Calculated properties

Formula  Symmetry  Functional  Computed band gap [eV]
Ni2 Sc1 Si3  I4/mmm  r²SCAN  0.00
Ca1 Cu2 H4  P4/mmm  r²SCAN  0.00